PBEsol gives Ag2SiTe4Zn (space group I-4, #82) a V/N of 28.9 Å³ per atom.

r²SCAN+rVV10 gives C16H12ClNO2S (space group Cc, #9) a V/N of 10.4 Å³ per atom.

r²SCAN predicts that cubic cesium calcium chloride has a V/N of 31.6 Å³ per atom.

r²SCAN+SOC predicts that BeZn2Te3 (space group P3m1) (at 1 GPa) has a V/N of 26.1 Å³ per atom.